Simulation summary

Formula; Space group; Method; Position of the main maximum of −Im(1/ε) in TD-DFT [eV]
AlOsSc2; P4/mmm, tetragonal; time-dependent r²SCAN; 15.2